DFT (r2SCAN) gives Li₅In intermetallic (space group No. 12) a magnetic moment of 0.00 μB per formula unit.
vdW-DF-cx predicts that brunogeierite (Fe₂GeO₄) has a net magnetic moment per formula unit of 8.00 μB.
DFT (r2SCAN) gives the lutetium tantalum oxide LuTaO₄ (space group No. 18) a total spin moment of 0.00 μB per formula unit.
DFT (r2SCAN) predicts that NbTcBe4 (space group P63mc) has a total spin moment per formula unit of 0.00 μB.